potassium strontium yttrium iodide KSr2YI8 [No. 10]
functional: r²SCAN+rVV10
energy above the hull (EAH): 58 meV atom⁻¹
cohesive energy Ec: 3.48 eV per atom
crystal density: 4.04 g/cm3
E_form (SOC): -1.729 eV per atom

C9H10NO12Pr [No. 2]
functional: r²SCAN+rVV10
remark: 4f levels left out
energy above the hull (EAH): 105 meV atom⁻¹
crystal density: 2.50 g/cm3

CuZnGe2O6 [No. 15]
functional: r²SCAN
energy above the hull (EAH): 62 meV atom⁻¹
cohesive energy Ec: 4.54 eV per atom
crystal density: 5.43 g/cm3

RbCaSbS4 [P21/m]
functional: r²SCAN+rVV10
energy above the hull (EAH): 44 meV atom⁻¹
cohesive energy Ec: 3.76 eV per atom
crystal density: 3.13 g/cm3
E_form (SOC): -1.164 eV per atom

Sr2TcO3N [Cmcm]
functional: r²SCAN
energy above the hull (EAH): 0.0 meV atom⁻¹
cohesive energy Ec: 5.51 eV per atom
crystal density: 5.76 g/cm3

NaCd2PuO6 [R3]
functional: r²SCAN
energy above the hull (EAH): 67 meV atom⁻¹
cohesive energy Ec: 4.21 eV per atom
crystal density: 7.10 g/cm3
E_form (SOC): -1.928 eV per atom

calcium mercury fluoride CaHgF5 [No. 15]
functional: r²SCAN
energy above the hull (EAH): 84 meV atom⁻¹
cohesive energy Ec: 3.45 eV per atom
crystal density: 4.65 g/cm3
E_form (SOC): -2.469 eV per atom

NaGeAsS4 [No. 63]
functional: r²SCAN+rVV10
energy above the hull (EAH): 116 meV atom⁻¹
cohesive energy Ec: 3.41 eV per atom
crystal density: 2.98 g/cm3

KAcSn2Cl8 [P-1]
functional: r²SCAN+rVV10
energy above the hull (EAH): 96 meV atom⁻¹
cohesive energy Ec: 3.75 eV per atom
crystal density: 3.44 g/cm3
E_form (SOC): -1.894 eV per atom

calcium lanthanum plutonium nitride Ca3La2PuN6 [No. 12]
functional: r²SCAN
energy above the hull (EAH): 40 meV atom⁻¹
cohesive energy Ec: 5.16 eV per atom
crystal density: 6.23 g/cm3
E_form (SOC): -1.351 eV per atom

cesium neptunium vanadium oxide CsNpV2O8 [No. 12]
functional: r²SCAN
energy above the hull (EAH): 10 meV atom⁻¹
cohesive energy Ec: 5.86 eV per atom
crystal density: 4.13 g/cm3
E_form (SOC): -2.776 eV per atom

sodium gold hydride Na3AuH4 [No. 31]
functional: r²SCAN
energy above the hull (EAH): 39 meV atom⁻¹
cohesive energy Ec: 2.22 eV per atom
crystal density: 3.85 g/cm3
E_form (SOC): -0.232 eV per atom

Cu3Nb2O8 [P-1]
functional: r²SCAN
energy above the hull (EAH): 28 meV atom⁻¹
cohesive energy Ec: 5.52 eV per atom
crystal density: 5.59 g/cm3

magnesium indium tin oxide MgIn2SnO6 [No. 146]
functional: r²SCAN
energy above the hull (EAH): 19 meV atom⁻¹
cohesive energy Ec: 4.75 eV per atom
crystal density: 6.51 g/cm3
E_form (SOC): -2.062 eV per atom

LaCr3(BO3)4 [R32]
functional: r²SCAN+U
energy above the hull (EAH): 8 meV atom⁻¹
crystal density: 4.40 g/cm3

bismuth nickel oxide BiNiO3 [No. 11]
functional: r²SCAN+U
energy above the hull (EAH): 33 meV atom⁻¹
crystal density: 9.06 g/cm3
E_form (SOC): -1.086 eV per atom

CuSe2Br [No. 14]
functional: r²SCAN+rVV10
energy above the hull (EAH): 0.0 meV atom⁻¹
cohesive energy Ec: 2.99 eV per atom
crystal density: 5.00 g/cm3

francium radium phosphide FrRaP [No. 62]
functional: r²SCAN+rVV10
energy above the hull (EAH): 0.0 meV atom⁻¹
crystal density: 6.46 g/cm3
E_form (SOC): -0.793 eV per atom

BaIn2Sb4 [Pnma]
functional: r²SCAN+rVV10
energy above the hull (EAH): 1 meV atom⁻¹
cohesive energy Ec: 3.17 eV per atom
crystal density: 6.22 g/cm3
E_form (SOC): -0.502 eV per atom
lab value: density = 6.327 g/cm³ (orthorhombic, calculated from lattice parameters)

IrSbAs [No. 14]
functional: r²SCAN
energy above the hull (EAH): 108 meV atom⁻¹
cohesive energy Ec: 4.60 eV per atom
crystal density: 10.76 g/cm3
E_form (SOC): -0.406 eV per atom
lab value: density = 11.04 g/cm³ (arsenopyrite, 298 K)

CH3O3PSn [P21/c]
functional: r²SCAN+rVV10
energy above the hull (EAH): 0.0 meV atom⁻¹
cohesive energy Ec: 4.58 eV per atom
crystal density: 3.19 g/cm3
E_form (SOC): -1.214 eV per atom

Li4DySc3Se8 [R-3m]
functional: r²SCAN
energy above the hull (EAH): 8 meV atom⁻¹
crystal density: 4.67 g/cm3

rubidium europium tungsten oxide RbEuW2O8 [No. 15]
functional: r²SCAN
energy above the hull (EAH): 0.0 meV atom⁻¹
cohesive energy Ec: 6.08 eV per atom
crystal density: 7.38 g/cm3
E_form (SOC): -2.614 eV per atom

copper cobalt oxide Cu3Co4O12 [No. 204]
functional: r²SCAN+U
remark: One compound that might be among its lowest competing phases, Cu5Co19O32 (structure by analogy, space group R3m, with 56 atoms in its primitive cell), went uncalculated, so the energy above the hull may be too low
energy above the hull (EAH): 146 meV atom⁻¹